Simulation summary

Crystal & Symmetry & Functional & Result \\
\hline
TiTaNbC3 & Imm2 & rMS-RPBEl & unit-cell volume 130.4 Å³; number of atoms in the cell 12 \\
rhombohedral Sb$_2$Se$_2$Te & R3m & PET-OMAD-S+D3(BJ) (machine-learned potential) & unit-cell volume (hexagonal axes, Z = 3) 395.4 Å³ \\